First-principles data

Formula; Space group; System; Method; Remark; Result
O6PtSr2Zn; R-3; -; r²SCAN; -; "mean Bader charge on strontium atoms 1.64 e; mean Bader charge on zinc atoms 1.45 e; mean Bader charge on platinum atoms 1.92 e; mean Bader charge on oxygen atoms -1.11 e"
C11H14BCoF4; Cc; -; r2SCAN+rVV10; -; mean atomic volume 8.7 Å^3/atom
SiGe(001) contacted by VPt2; -; -; r2SCAN with HSE06 band edges; this method failed its lab check; "Schottky barrier to the conduction band 0.86 eV; Schottky barrier to the valence band 0.18 eV"
CrMo2Ru6Si3; Immm; -; r²SCAN; doubtful: it relaxed to a cell whose proportions differ from the given one's by over 8%; lowest ω_opt(Γ) (< 0 if imaginary) -67.07 1/cm
Ga3Pt2; P-3m1; (10-10) surface plane, outermost layer half a layer of Ga, subsurface PtGa; r²SCAN; -; E_vac − EF 4.54 eV
Cu2O4W; P-1; niobium incorporated on the tungsten sublattice, atomic position 2i: 0.35, 0.64, 0.77; DD-RSH-CAM; further charges may be stable; "(0/1-) defect level above the top of the valence band 2.31 eV; (0/1-) defect level below the bottom of the conduction band 0.93 eV"
NaRb3Te2; Ibam; -; r2SCAN+rVV10; -; "mean Bader charge on rubidium atoms 0.76 e; mean Bader charge on sodium atoms 0.81 e; mean Bader charge on tellurium atoms -1.54 e"
Mn3FeIr4; Pmmm; -; r²SCAN; -; "NN Fe–Ir separation 2.63 Å; NN Mn–Ir separation 2.64 Å"
CNSc4; P2/m; (20-1) surface plane, outermost layer Sc, subsurface Sc, C and Sc; r²SCAN; -; E_vac − EF 3.62 eV
CoGaIrTi; F-43m; -; r²SCAN; -; calculated fundamental gap including spin–orbit effects 0.00 eV
CsCu3O2; P-3m1; -; r²SCAN; -; heat capacity per unit mass at constant volume and 298 K 0.356 kJ/(kg K)
BiCoO5Zn; P2_1/c; -; r2SCAN+U; -; "energy above the ground-state hull 152 meV per atom; theoretical density 6.29 g/cm^3; E_form (SOC) -1.083 eV per atom"
Cr2O5Ti; Cmcm; evaluated at temperature T = 300 K; r2SCAN+U; -; "cubic force at classical thermal amplitudes (% of harmonic) 13; percentage contribution of four-phonon processes to the scattering of heat-carrying phonons 3; percentage of lattice thermal conductivity from wave-like tunnelling 2"
BiSbSrZn; I4/mmm; -; r2SCAN+rVV10; metallic, and in good metals electrons carry most of the heat; "Pugh's ratio B/G 1.67; compressional wave velocity 3.28 km/s; speed of sound (transverse waves) 1.90 km/s; mean sound speed 2.10 km/s; TD 205 K; amorphous limit of the lattice thermal conductivity 0.42 W/(m K)"
CsBS2; R-3c; -; r2SCAN+rVV10; -; energy spacing of the two uppermost valence bands 0.00 eV
CsTi2Cl7; P2/c; at 300 K; r2SCAN+U+rVV10; -; "phonon frequency at 50% of cumulative κ_lat (grain size 100 nm) 38 1/cm; phonon frequency at 90% of cumulative κ_lat (grain size 100 nm) 230 1/cm"
WMoO4; Cmmm; at 600 K; r2SCAN+U; -; "κph ∥ a 12 W/(m K); lattice thermal conductivity along [010] 12 W/(m K); lattice thermal conductivity κl in the c direction 29 W/(m K)"
Zn2Sc3In5Sn2O18; P3; -; r²SCAN; -; "theoretical density 6.30 g/cm^3; energy relative to the most stable decomposition products 45 meV per atom; cohesive energy 5.11 eV per atom"
GePt5; C2/m; -; r²SCAN; -; "lightness in the CIE L*a*b* color space 83; redness (a*) 1; colour coordinate b* 4; C* (CIELAB color) 4"
Ag3Au2Mg2Pd5; Cm; external pressure of 7.5 GPa; WC; -; mean atomic volume 15.1 Å^3/atom
InPS4; I-4; zinc incorporated on the indium sublattice; r2SCAN with HSE06 band edges; -; "(0/1-) defect level above the top of the valence band 0.75 eV; (0/1-) defect level below the bottom of the conduction band 2.75 eV"
Na4TiO4; P-1; -; r²SCAN; -; K0 58 GPa
AsBa8Mg4O11; C2; -; LDA; doubtful: the moment doesn't fit the electron count, so bands are partly filled on this k-mesh; maximum local spin moment 0.153 Bohr magnetons
TeZn; P6_3mc; interstitial zinc; DD-RSH-CAM; further charges may be stable; "(2+/1+) defect level above the top of the valence band 1.22 eV; (2+/1+) defect level below the bottom of the conduction band 1.59 eV; (1+/0) defect level above the top of the valence band 1.45 eV; (1+/0) defect level below the bottom of the conduction band 1.37 eV"
Br3Er; C2/m; -; r2SCAN+rVV10 shifted to the HSE06 gap; -; "refractive index n (λ → ∞) 1.87; ε∞ 3.49; refractive index at 589 nm 1.91; optical birefringence (λ → ∞) 0.027; birefringence Δn at 589 nm 0.031; Abbe's number 29"
BaCd2O3; Pmmn; -; r²SCAN; -; "energy above the ground-state hull 18 meV per atom; cohesive energy 3.89 eV per atom; theoretical density 7.07 g/cm^3"
hcp Tm; -; -; r²SCAN; -; "reflectivity (450 nm) 53 %; reflectivity (550 nm) 54 %; reflectivity (633 nm) 50 %; reflectivity (650 nm) 50 %"
Br6CeKRb2; P2_1/c; -; r2SCAN+U; -; "mean Bader charge on rubidium atoms 0.87 e; mean Bader charge on potassium atoms 0.85 e; mean Bader charge on cerium atoms 2.00 e; mean Bader charge on bromine atoms -0.76 e"
CdS2Zn; Pna2_1; interstitial sulfur; r2SCAN with HSE06 band edges; -; "no. of unpaired e⁻ (charge +2) 0.00; no. of unpaired e⁻ (charge +1) 1; no. of unpaired e⁻ (charge 0) 0.00; no. of unpaired e⁻ (charge -2) 0.00"
C10H8N6; P2_1/c; -; r2SCAN+rVV10 shifted to the HSE06 gap; -; "RI at 589 nm (along c) 1.80; refractive index along a* (λ = 589 nm) 1.84; refractive index for 589 nm light polarised parallel to the b-axis 1.93"
Ge2In6Rh; P-62m; -; r²SCAN; -; "Rh-4d N(EF) per eV per Rh atom 0.36; In-5s N(EF) per eV per In atom 0.11; In-5p N(EF) per eV per In atom 0.17; Ge-4s N(EF) per eV per Ge atom 0.056; Ge-4p N(EF) per eV per Ge atom 0.32"
Ac4N2SSe2; C2/m; -; r2SCAN+rVV10; -; formation enthalpy -2.08 eV per atom